Calculated properties

monoclinic Rb₂Pu₂HfSe₆ [C2/m, No. 12] by r2SCAN+rVV10 → avg. Bader charge (Rb) 0.81 e, avg. Bader charge (Pu) 1.73 e, avg. Bader charge (Hf) 2.13 e, avg. Bader charge (Se) -1.20 e
monoclinic Pd₂Pt₄Bi [C2/m, No. 12] by r²SCAN → avg. Bader charge (Pd) -0.07 e, avg. Bader charge (Pt) -0.18 e, avg. Bader charge (Bi) 0.85 e